Calculated properties

Q: What does r2SCAN+rVV10 give for Y2Mn3Te3O18 (R-3c)?
A: The bulk modulus is 128 GPa.

Task: estimate the r2SCAN meta-GGA result for monoclinic MgGaAs (C2).
Answer: bulk modulus 54 GPa

Task: estimate the r2SCAN+rVV10 result for tetragonal CuAlGeTe₄ (I4̄).
Answer: bulk modulus 39 GPa

Q: What does MACE-MPA-0 (machine-learned potential) give for tetragonal Sr₄Al₅La (P4/mmm)?
A: The bulk modulus is 32 GPa.

Task: estimate the DFT (PBEsol) result for CaCoNiSi2 (I-4m2).
Answer: bulk modulus 119 GPa

Task: estimate the r2SCAN meta-GGA result for trigonal CoPd₃Al₆ (P3m1).
Answer: bulk modulus 144 GPa

Q: What does r2SCAN meta-GGA give for tetragonal YNi₂Si₂ (I4/mmm)?
A: The bulk modulus is 146 GPa.

Q: What does r2SCAN+rVV10 give for cubic ErAlF₆ (Fm3̄m)?
A: The bulk modulus is 109 GPa.

Task: estimate the DFT (PBEsol) result for orthorhombic CaAl₂SiS₆ (Cmce).
Answer: bulk modulus 36 GPa

Task: estimate the DFT (PBEsol) result for triclinic Cs₃ZnF₆ (P1̄).
Answer: bulk modulus 33 GPa

Q: What does r2SCAN meta-GGA give for orthorhombic Y₂AuGe (Amm2)?
A: The bulk modulus is 87 GPa.

Task: estimate the r2SCAN+rVV10 result for hexagonal Ho₁₀Tl₃Bi₃ (P6̄2m).
Answer: bulk modulus 68 GPa

Task: estimate the r2SCAN meta-GGA result for monoclinic Mg₂MnPd₈ (C2/m).
Answer: bulk modulus 144 GPa

Q: What does r2SCAN meta-GGA give for orthorhombic BaPtCuAl₅ (Imm2)?
A: The bulk modulus is 78 GPa.

Q: What does DFT (PBEsol) give for monoclinic Sc₄TiVPd₆ (C2/m)?
A: The bulk modulus is 131 GPa.

Task: estimate the DFT (PBEsol) result for monoclinic Sn₃Ge₃S₂Te₄ (Cm).
Answer: bulk modulus 39 GPa

Task: estimate the r2SCAN meta-GGA result for tetragonal LaAlGe (I4₁md).
Answer: bulk modulus 76 GPa

Q: What does MACE-MPA-0 (machine-learned potential) give for Hg4STe3 (C2/m)?
A: The bulk modulus is 41 GPa.

Task: estimate the r2SCAN meta-GGA result for trigonal MnFeGe (P3̄m1).
Answer: bulk modulus 96 GPa

Q: What does r2SCAN+U give for monoclinic Mg₂NiNb₂O₈ (C2/c)?
A: The bulk modulus is 157 GPa.

Q: What does r2SCAN meta-GGA give for tetragonal CaTe₂ (I4/mcm)?
A: The bulk modulus is 39 GPa.

Task: estimate the DFT (PBEsol) result for YSeS (Cm).
Answer: bulk modulus 69 GPa

Q: What does r2SCAN meta-GGA give for LaNiBN (P4/nmm)?
A: The bulk modulus is 158 GPa.

Task: estimate the r2SCAN meta-GGA result for orthorhombic Y₂Mg₃In₃ (Pmmm).
Answer: bulk modulus 55 GPa

Task: estimate the r2SCAN+rVV10 result for tetragonal Ta₇HgTeSe (P4/nmm).
Answer: bulk modulus 74 GPa

Task: estimate the MACE-MPA-0+D3(BJ) (machine-learned potential) result for Cu2B2SSe3 (P1).
Answer: bulk modulus 101 GPa

Task: estimate the PET-OMat-S (machine-learned potential) result for tetragonal ordered TaCuSiAs₀.₅P₀.₅ (P4mm).
Answer: bulk modulus 153 GPa

Task: estimate the r2SCAN meta-GGA result for 1T-TiSe2 (P-3m1).
Answer: bulk modulus 27 GPa

Q: What does DFT (PBEsol) give for rhombohedral LuSc₃C₃ (R3c)?
A: The bulk modulus is 117 GPa.

Q: What does DFT (PBEsol) give for orthorhombic ScSeF (Cmcm)?
A: The bulk modulus is 65 GPa.

Q: What does r2SCAN+rVV10 give for monoclinic La₄PNSe₂ (P2/m)?
A: The bulk modulus is 85 GPa.

Task: estimate the r2SCAN meta-GGA result for Pd2PtGe4 (C2/m).
Answer: bulk modulus 125 GPa